## YGaAlN3 (C2/m)
PBEsol results
cell volume V (Z = 4): 263.9 Å³